Simulation summary

## Ti3GeO [Pm-3m]
AM05 results
average volume per atom: 13.3 Å³ per atom